Computed values

| formula | symmetry | functional | bulk-to-shear modulus ratio | longitudinal wave velocity [km s⁻¹] | shear wave velocity [km s⁻¹] | average elastic wave velocity vm [km s⁻¹] | TD [K] | minimum lattice thermal conductivity κ_min [W/(m K)] |
|---|---|---|---|---|---|---|---|---|
| La4MnOS6 | P63mc | r2SCAN meta-GGA | 2.46 | 4.72 | 2.42 | 2.72 | 287 | 0.67 |
| C8H22CeCl3O3 | P-1 | r²SCAN+rVV10 | 2.14 | 3.21 | 1.72 | 1.92 | 265 | 0.79 |